First-principles data

Task: estimate the r2SCAN meta-GGA result for SrYPd10 (space group Pmmm).
Answer: CIELAB lightness 82, CIE a* -1, b* (CIELAB color) 6 and CIELAB chroma C* 6

Q: What does r2SCAN meta-GGA give for PrIr3B2 (space group P6/mmm)?
A: The CIELAB lightness is 79, the CIE a* is 0.00, the b* (CIELAB color) is 8 and the CIELAB chroma C* is 8.

Task: estimate the r2SCAN meta-GGA result for LaMgAu2Ga (space group I-4m2).
Answer: CIELAB lightness 79, CIE a* 3, b* (CIELAB color) 8 and CIELAB chroma C* 9

Q: What does r2SCAN+rVV10 give for Y6Ge2AsSe3 (space group C2/m)?
A: The CIELAB lightness is 64, the CIE a* is 2, the b* (CIELAB color) is 1 and the CIELAB chroma C* is 2.

Task: estimate the r2SCAN meta-GGA result for Pd6CuAl2 (space group P42/mnm).
Answer: CIELAB lightness 82, CIE a* -1, b* (CIELAB color) 4 and CIELAB chroma C* 4

Q: What does r2SCAN+rVV10 give for La4BiPTe2 (space group P2/m)?
A: The CIELAB lightness is 61, the CIE a* is 0.00, the b* (CIELAB color) is -5 and the CIELAB chroma C* is 5.

Q: What does r2SCAN meta-GGA give for ScRu2IrC (space group P4/mmm)?
A: The CIELAB lightness is 77, the CIE a* is -1, the b* (CIELAB color) is -5 and the CIELAB chroma C* is 5.

Q: What does r2SCAN meta-GGA give for NbWIr2 (space group P4/mmm)?
A: The CIELAB lightness is 80, the CIE a* is -3, the b* (CIELAB color) is -1 and the CIELAB chroma C* is 3.

Q: What does r2SCAN meta-GGA give for Mg4Zn3Ga (space group R-3m)?
A: The CIELAB lightness is 91, the CIE a* is 10, the b* (CIELAB color) is 4 and the CIELAB chroma C* is 11.

Q: What does r2SCAN meta-GGA give for Sc4Rh5Zn (space group P4/mmm)?
A: The CIELAB lightness is 73, the CIE a* is 4, the b* (CIELAB color) is 13 and the CIELAB chroma C* is 14.

Task: estimate the r2SCAN meta-GGA result for ZrIr2Zn (space group P4/mmm).
Answer: CIELAB lightness 79, CIE a* 1, b* (CIELAB color) 1 and CIELAB chroma C* 1

Task: estimate the r2SCAN meta-GGA result for Zr5FeRh2 (space group Pbam).
Answer: CIELAB lightness 79, CIE a* 0.00, b* (CIELAB color) 0.00 and CIELAB chroma C* 0.00

Task: estimate the r2SCAN meta-GGA result for Rh2PdSb (space group P4/mmm).
Answer: CIELAB lightness 84, CIE a* 1, b* (CIELAB color) 1 and CIELAB chroma C* 2

Q: What does r2SCAN meta-GGA give for Sc2TiIr5B2 (space group P4/mbm)?
A: The CIELAB lightness is 76, the CIE a* is 0.00, the b* (CIELAB color) is 0.00 and the CIELAB chroma C* is 0.00.

Q: What does r2SCAN meta-GGA give for Ba2Pt3AgGa4 (space group P-4m2)?
A: The CIELAB lightness is 82, the CIE a* is -5, the b* (CIELAB color) is 8 and the CIELAB chroma C* is 10.

Task: estimate the r2SCAN meta-GGA result for YNiGa6 (space group P4/mmm).
Answer: CIELAB lightness 82, CIE a* -2, b* (CIELAB color) 1 and CIELAB chroma C* 2